First-principles data

When AlGa4Pd3La2 (P-4m2) is calculated with r²SCAN, the principal component of the electric field gradient at the lanthanum site is 6.54 ×10²¹ V/m², the η_Q(La) is 0.21, the modulus of the lanthanum nuclear quadrupole coupling e²Qq/h is 32.6 MHz, the highest NQR transition frequency for La is 6.95 MHz, the principal component of the electric field gradient at the aluminum site is -1.53 ×10²¹ V/m² and the η_Q(Al) is 0.00.

When Ba2Mg2Al15 (R-3m) is calculated with r²SCAN, the principal component of the electric field gradient at the barium site is 1.39 ×10²¹ V/m², the η_Q(Ba) is 0.00, the modulus of the barium nuclear quadrupole coupling e²Qq/h is 7.96 MHz, the highest NQR transition frequency for Ba is 3.98 MHz, the principal component of the electric field gradient at the magnesium site is 0.22 ×10²¹ V/m² and the η_Q(Mg) is 0.00.

When MgLa3O (Pmmm) is calculated with r²SCAN+rVV10, the principal component of the electric field gradient at the magnesium site is 1.37 ×10²¹ V/m², the η_Q(Mg) is 0.57, the modulus of the magnesium nuclear quadrupole coupling e²Qq/h is 6.59 MHz, the highest NQR transition frequency for Mg is 1.87 MHz, the principal component of the electric field gradient at the oxygen site is -2.34 ×10²¹ V/m² and the η_Q(O) is 0.30.

When MnCoZn (I4mm) is calculated with r²SCAN, the principal component of the electric field gradient at the manganese site is 1.15 ×10²¹ V/m², the η_Q(Mn) is 0.00, the modulus of the manganese nuclear quadrupole coupling e²Qq/h is 9.22 MHz, the highest NQR transition frequency for Mn is 2.76 MHz, the principal component of the electric field gradient at the cobalt site is 1.25 ×10²¹ V/m² and the η_Q(Co) is 0.00.

We ran r²SCAN on BaY2F8 (P4/mmm) and found that its principal component of the electric field gradient at the barium site is -19.6 ×10²¹ V/m², its η_Q(Ba) is 0.00, its modulus of the barium nuclear quadrupole coupling e²Qq/h is 112 MHz, its highest NQR transition frequency for Ba is 55.8 MHz, its principal component of the electric field gradient at the yttrium site is 2.90 ×10²¹ V/m² and its η_Q(Y) is 0.52.

We ran r²SCAN on Ca4LuO(BO3)3 (Cm) and found that its principal component of the electric field gradient at the lutetium site is -20.1 ×10²¹ V/m², its η_Q(Lu) is 0.24, its modulus of the lutetium nuclear quadrupole coupling e²Qq/h is 1699 MHz and its highest NQR transition frequency for Lu is 362 MHz.

When PdIrFe2 (Pmmm) is calculated with r²SCAN, the principal component of the electric field gradient at the iron site is -1.34 ×10²¹ V/m², the η_Q(Fe) is 0.85, the principal component of the electric field gradient at the palladium site is 3.53 ×10²¹ V/m², the η_Q(Pd) is 0.45, the modulus of the palladium nuclear quadrupole coupling e²Qq/h is 56.4 MHz and the highest NQR transition frequency for Pd is 16.3 MHz.

When InSiAs (Imm2) is calculated with r²SCAN+rVV10, the principal component of the electric field gradient at the indium site is -10.9 ×10²¹ V/m², the η_Q(In) is 0.14, the modulus of the indium nuclear quadrupole coupling e²Qq/h is 204 MHz, the highest NQR transition frequency for In is 34.0 MHz, the principal component of the electric field gradient at the arsenic site is 6.97 ×10²¹ V/m² and the η_Q(As) is 0.68.

We ran r²SCAN on LaZnAl11O19 (P63mc) and found that its principal component of the electric field gradient at the lanthanum site is -11.2 ×10²¹ V/m², its η_Q(La) is 0.00, its modulus of the lanthanum nuclear quadrupole coupling e²Qq/h is 55.7 MHz, its highest NQR transition frequency for La is 11.9 MHz, its principal component of the electric field gradient at the zinc site is 1.23 ×10²¹ V/m² and its η_Q(Zn) is 0.00.

We ran r²SCAN on V6MoCr (Cmmm) and found that its principal component of the electric field gradient at the molybdenum site is 3.79 ×10²¹ V/m², its η_Q(Mo) is 0.71, its modulus of the molybdenum nuclear quadrupole coupling e²Qq/h is 2.02 MHz, its highest NQR transition frequency for Mo is 0.560 MHz, its principal component of the electric field gradient at the chromium site is 0.28 ×10²¹ V/m² and its η_Q(Cr) is 0.32.

When PdCo8 (I4/mmm) is calculated with r²SCAN, the principal component of the electric field gradient at the palladium site is 1.60 ×10²¹ V/m², the η_Q(Pd) is 0.00, the modulus of the palladium nuclear quadrupole coupling e²Qq/h is 25.5 MHz and the highest NQR transition frequency for Pd is 7.66 MHz.

When VSn2RbF8 (P-1) is calculated with r²SCAN+U+rVV10, the principal component of the electric field gradient at the rubidium site is 6.71 ×10²¹ V/m², the η_Q(Rb) is 0.51, the modulus of the rubidium nuclear quadrupole coupling e²Qq/h is 21.7 MHz, the highest NQR transition frequency for Rb is 11.3 MHz, the principal component of the electric field gradient at the tin site is -18.0 ×10²¹ V/m² and the η_Q(Sn) is 0.22.